Computed values

Formula	Symmetry	Functional	Result
BiSb3Se2Te4	Pm	PBE	unit cell volume 336.0 Å³; number of formula units Z 1
TaWSi$_4$	No. 65	PBEsol	unit cell volume 166.1 Å³; number of atoms in the cell 12